Calculated properties

Compound  Symmetry  Theory  Result
Ge7MoTe16  I-4  r²SCAN+rVV10  unit cell volume (48 atoms) 1597 Å³
CrNb$_5$O$_6$  P4/mmm  DFT-r2SCAN  unit cell volume (Z = 1) 145.9 Å³; volume per atom 12.16 Å³
Li$_4$CuAsBrCl  Imm2  DFT-PBEsol  unit cell volume 344.2 Å³; number of atoms in the cell 16
Sn$_2$P$_2$Se$_6$  Pc  r²SCAN+rVV10  unit cell volume (Z = 2) 523.8 Å³
RbBi$_3$O$_4$Br$_2$  Amm2  r²SCANh  unit cell volume (20 atoms) 433.8 Å³
TiCuB  R3m  r²SCAN-L  unit cell volume (hexagonal axes, 18 atoms) 209.4 Å³; volume per atom 11.63 Å³
MnSeO$_4$  Pmn2$_1$  r²SCAN+U  unit cell volume (Z = 2) 152.0 Å³
Ba$_2$YS$_3$  P-3m1  DFT-PBEsol  unit cell volume (Z = 1) 161.3 Å³; volume per atom 26.89 Å³